Computed values

Formula	Symmetry	System	Method	Magnetic ions' share of the states at the poorer edge of the gap by DMFT, taken as 0 if there is no gap or a wide band sets it [%]	Electronic heat capacity coefficient by DMFT [mJ/(mol K²)]
Fe7CoB16	Pm	double counting: fixed, bands: r2scan, kelvin: 600	r²SCAN+DMFT at 600 K with a fixed double counting	0.00	22
Zr2Fe2In	Cmmm	double counting: fixed, bands: r2scan, kelvin: 600	r²SCAN+DMFT at 600 K with a fixed double counting	0.00	16.5
Ti5Al2C3 MAX phase	-	-	r²SCAN+DMFT at 600 K with a fixed double counting	0.00	7.5
Gd3Ni7B2	P6_3/mmc	-	r²SCAN+DMFT at 600 K with a fixed double counting	0.00	13.4
HfMn2H2	I-4	double counting: fixed, bands: r2scan, kelvin: 600	r²SCAN+DMFT at 600 K with a fixed double counting	0.00	52.0
Sc5Co2	C2/c	-	PBEsol+DMFT at 600 K with a fixed double counting	0.00	22.82
CoNi3Be4	Im-3m	double counting: fixed, bands: r2scan, kelvin: 600	r²SCAN+DMFT at 600 K with a fixed double counting	0.00	3.2
CaNi2GeAs	I4mm	-	r²SCAN+DMFT at 600 K with a fixed double counting	0.00	8.30